DFT results

1. Rh2PdB2 (space group Cc): r2SCAN stiffness coefficient c11 259 GPa, stiffness coefficient c12 181 GPa, stiffness coefficient c13 190 GPa, stiffness coefficient c22 256 GPa, stiffness coefficient c23 187 GPa, stiffness coefficient c33 314 GPa
2. EuMnOSe (space group Cmc2_1): r2SCAN stiffness coefficient c44 19.9 GPa, stiffness coefficient c55 21.5 GPa, stiffness coefficient c66 41.1 GPa